DFT results

TaNb3Mo8 [Immm]
functional: r2SCAN meta-GGA
energy above the hull (EAH): 0.0 meV atom⁻¹
cohesive energy (E_coh): 6.16 eV atom⁻¹
density of states at the Fermi level: 0.43 per eV per atom
Sommerfeld constant without mass enhancement: 12.2 mJ/(mol K²)
crystallographic density D_x: 10.39 g/cc
ΔH_f (incl. SOC): -0.132 eV atom⁻¹

BeGeN2 [Pna21]
functional: r2SCAN meta-GGA
constant-volume heat capacity at 50 K: 2.8 J/(mol K)
constant-volume heat capacity at 100 K: 12.8 J/(mol K)
constant-volume heat capacity at 200 K: 37.2 J/(mol K)
constant-volume heat capacity at 298 K: 58.0 J/(mol K)
constant-volume heat capacity at 600 K: 85.2 J/(mol K)
constant-volume heat capacity at 1000 K: 94.0 J/(mol K)

Cu2ZnAsS4 [I-42m]
functional: r2SCAN meta-GGA
energy above the hull (EAH): 120 meV atom⁻¹
cohesive energy (E_coh): 3.35 eV atom⁻¹
density of states at the Fermi level: 0.38 per eV per atom
Sommerfeld constant without mass enhancement: 7.12 mJ/(mol K²)
crystallographic density D_x: 4.26 g/cc

TaNbPt4 [Cmmm]
functional: PBEsol+DMFT
Sommerfeld coefficient: 6.654 mJ/(mol K²)